DFT (r2SCAN) predicts that the (1 1 0) cubic MnGa12 surface [Im-3m, No. 229] (terminated by a half-occupied layer of Ga, with 4 Ga beneath) has a tensile surface stress τ averaged over in-plane directions of 0.2 N/m.
DFT (r2SCAN) predicts that Yb2O2(CN2) [P-3m1] has a specific heat c_v at 298 K of 0.304 J g⁻¹ K⁻¹.